First-principles data

formula  space group  case  functional  remark  result
PrNiSb$_{2}$  P4/nmm  -  r²SCAN  4f moments left out  net magnetization 0.00 μB per atom
AgCuAl$_{2}$S$_{4}$  I$\bar{4}$2m  -  r²SCAN  -  shortest Al–S distance 2.28 Å; shortest Cu–S distance 2.31 Å; shortest Ag–S distance 2.51 Å
PbCoOsO6  P312  -  r2SCAN+U  -  splitting between the top valence band and the next same-spin band 0.04 eV
La$_{5}$PtAg$_{4}$  P4/mmm  -  r²SCAN  -  maximum ρλ over the transport axes 18.8 ×10⁻¹⁶ Ω m²
BiMnO$_{4}$  I4$_{1}$md  -  r2SCAN+U  -  calculated energy band gap 0.00 eV
Sr$_{5}$BiAs$_{2}$  I4/mcm  -  r2SCAN+rVV10  -  bulk modulus 34 GPa
NiPdCuGa  I$\bar{4}$m2  -  r²SCAN  -  maximum ρλ over the transport axes 13.7 ×10⁻¹⁶ Ω m²
NiCu$_{3}$Zn$_{4}$  P4/mmm  -  r²SCAN  -  shortest Ni–Zn distance 2.48 Å; shortest Cu–Zn distance 2.56 Å
TlCdAsBr$_{6}$  P312  -  r2SCAN+rVV10  -  Bader volume averaged over Tl sites 32.4 Å^3; Bader volume averaged over Cd sites 17.0 Å^3; Bader volume averaged over As sites 16.0 Å^3; Bader volume averaged over Br sites 37.7 Å^3
clinopyroxene CaZnGe$_{2}$O$_{6}$  -  -  r²SCAN  -  bandgap pressure coefficient α$_{P}$ 11.6 meV/GPa; calculated V(dE_g/dV) -1.21 eV; calculated logarithmic volume derivative of the minimum direct bandgap -1.90 eV; bulk modulus under hydrostatic loading 104 GPa
ScTiSbO$_{6}$  P$\bar{3}$1c  N replacing O  DD-RSH-CAM  -  trap level E$_{t}$ − E$_{v}$ (0/-) 3.22 eV; trap depth E$_{c}$ − E$_{t}$ (0/-) 2.56 eV
MnGa$_{2}$Al$_{6}$  P$\bar{6}$2m  under uniaxial strain of +1% in the [0001] direction  HSE  -  cell volume per atom 15.6 Å3/atom
Ca2Ge7O16  P-4b2  holes  HSE06 with spin–orbit coupling  The holes are so heavy that they may hop rather than move in bands, which the calculation assumes  S (600 K, doping 1e+18 cm⁻³) 835 μV K⁻¹; S (600 K, doping 1e+19 cm⁻³) 636 μV K⁻¹; S (600 K, doping 1e+20 cm⁻³) 438 μV K⁻¹; S (600 K, doping 1e+21 cm⁻³) 244 μV K⁻¹
germanium/GaSb$_{0.25}$As$_{0.75}$ heterojunction, strained to GaAs (110)  -  -  HSE06 with spin–orbit coupling  this method failed a lab check: barrier for electrons  ΔE$_{c}$ (GaSb0.25As0.75 relative to Ge) 0.053 eV
Rh$_{3}$Bi$_{2}$S$_{2}$  I2$_{1}$3  -  r²SCAN  -  ρ 9.33 g/cm^3
Zn5S3Te2  C2  -  r²SCAN  -  ε$_{s}$ 9.8